DFT results

We ran vdW-DF on low-cristobalite AlPO4 in C2221 and found that its unit cell volume (Z = 4) is 330.4 Å³ and its volume per atom is 13.77 Å³.

When In1 Sc3 Sn2 in C2/c, #15 is calculated with DFT-r2SCAN, the unit-cell volume (24 atoms) is 547.9 Å³.